Sr₃Rh₇Sn₂ intermetallic in R-3m, rhombohedral, 119Sn nuclear gamma resonance (NGR) spectrum by r2SCAN => isomeric shift of Sn referred to CaSnO₃ or SnO₂ 1.71 mm/s, Sn quadrupole splitting 1.75 mm/s, V_zz(Sn) -21.1 ×10²¹ V/m², EFG asymmetry parameter η at the Sn site 0.00
BaInSn intermetallic in P6₃/mmc, hexagonal, 119Sn nuclear gamma resonance (NGR) spectrum by r2SCAN => isomeric shift of Sn referred to CaSnO₃ or SnO₂ 2.04 mm/s, Sn quadrupole splitting 0.76 mm/s, V_zz(Sn) -9.15 ×10²¹ V/m², EFG asymmetry parameter η at the Sn site 0.00
Bi2SnF8 in C2/m, 119Sn Mössbauer spectrum by r2SCAN => isomeric shift of Sn referred to CaSnO₃ or SnO₂ 4.70 mm/s, Sn quadrupole splitting -0.63 mm/s, V_zz(Sn) 7.45 ×10²¹ V/m², EFG asymmetry parameter η at the Sn site 0.35
chromium tin selenide (CrSn₂Se₄) in Pbam, orthorhombic, 119Sn nuclear gamma resonance (NGR) spectrum by r2SCAN => isomeric shift of Sn referred to CaSnO₃ or SnO₂ 3.11 mm/s, Sn quadrupole splitting 0.56 mm/s, V_zz(Sn) -6.71 ×10²¹ V/m², EFG asymmetry parameter η at the Sn site 0.17
Ag3In2Sn in Cmcm, 119Sn Mössbauer spectrum by r2SCAN => isomeric shift of Sn referred to CaSnO₃ or SnO₂ 2.39 mm/s, Sn quadrupole splitting 0.90 mm/s, V_zz(Sn) -10.1 ×10²¹ V/m², EFG asymmetry parameter η at the Sn site 0.68
BaGa₂Sn₂ intermetallic in I4/mmm, tetragonal, 119Sn nuclear gamma resonance (NGR) spectrum by r2SCAN => isomeric shift of Sn referred to CaSnO₃ or SnO₂ 2.41 mm/s, Sn quadrupole splitting 1.44 mm/s, V_zz(Sn) -17.3 ×10²¹ V/m², EFG asymmetry parameter η at the Sn site 0.00
LaRh₃Sn₂ intermetallic in P6mm, hexagonal, 119Sn nuclear gamma resonance (NGR) spectrum by r2SCAN => isomeric shift of Sn referred to CaSnO₃ or SnO₂ 1.58 mm/s, Sn quadrupole splitting 1.48 mm/s, V_zz(Sn) -17.9 ×10²¹ V/m², EFG asymmetry parameter η at the Sn site 0.00
CaAgSn in P-6m2, 119Sn Mössbauer spectrum by r2SCAN => isomeric shift of Sn referred to CaSnO₃ or SnO₂ 1.91 mm/s, Sn quadrupole splitting -1.64 mm/s, V_zz(Sn) 19.8 ×10²¹ V/m², EFG asymmetry parameter η at the Sn site 0.00
Sr2GaSnTe5 in Cmc21, 119Sn Mössbauer spectrum by r2SCAN+rVV10 => isomeric shift of Sn referred to CaSnO₃ or SnO₂ 2.85 mm/s, Sn quadrupole splitting 0.31 mm/s, V_zz(Sn) -3.57 ×10²¹ V/m², EFG asymmetry parameter η at the Sn site 0.57
Zr₂Sn intermetallic in P4/nmm, tetragonal, 119Sn nuclear gamma resonance (NGR) spectrum by r2SCAN => isomeric shift of Sn referred to CaSnO₃ or SnO₂ 1.66 mm/s, Sn quadrupole splitting 0.30 mm/s, V_zz(Sn) -3.63 ×10²¹ V/m², EFG asymmetry parameter η at the Sn site 0.19
CaFeLaO₆Sn in Pc, monoclinic, 119Sn nuclear gamma resonance (NGR) spectrum by r2SCAN => isomeric shift of Sn referred to CaSnO₃ or SnO₂ 0.18 mm/s, Sn quadrupole splitting -0.12 mm/s, V_zz(Sn) 1.30 ×10²¹ V/m², EFG asymmetry parameter η at the Sn site 0.91
Y₂Pt₄Al₃Sn intermetallic in P-4m2, tetragonal, 119Sn nuclear gamma resonance (NGR) spectrum by r2SCAN => isomeric shift of Sn referred to CaSnO₃ or SnO₂ 1.41 mm/s, Sn quadrupole splitting 0.19 mm/s, V_zz(Sn) -2.27 ×10²¹ V/m², EFG asymmetry parameter η at the Sn site 0.00
YAlSn intermetallic in Cmcm, orthorhombic, 119Sn nuclear gamma resonance (NGR) spectrum by r2SCAN => isomeric shift of Sn referred to CaSnO₃ or SnO₂ 1.86 mm/s, Sn quadrupole splitting -0.89 mm/s, V_zz(Sn) 10.7 ×10²¹ V/m², EFG asymmetry parameter η at the Sn site 0.06
Br₂Cl₂In₂Sn in C2/m, monoclinic, 119Sn nuclear gamma resonance (NGR) spectrum by r2SCAN+rVV10 => isomeric shift of Sn referred to CaSnO₃ or SnO₂ 4.27 mm/s, Sn quadrupole splitting -0.30 mm/s, V_zz(Sn) 3.35 ×10²¹ V/m², EFG asymmetry parameter η at the Sn site 0.73
strontium tin chloride (Sr₃SnCl₈) in I4/mmm, tetragonal, 119Sn nuclear gamma resonance (NGR) spectrum by r2SCAN+rVV10 => isomeric shift of Sn referred to CaSnO₃ or SnO₂ 4.40 mm/s, Sn quadrupole splitting -0.01 mm/s, V_zz(Sn) 0.062 ×10²¹ V/m², EFG asymmetry parameter η at the Sn site 0.00
indium tin iodide (In₂SnI₈) in C2/m, monoclinic, 119Sn nuclear gamma resonance (NGR) spectrum by r2SCAN+rVV10 => isomeric shift of Sn referred to CaSnO₃ or SnO₂ 4.06 mm/s, Sn quadrupole splitting -0.20 mm/s, V_zz(Sn) 2.23 ×10²¹ V/m², EFG asymmetry parameter η at the Sn site 0.75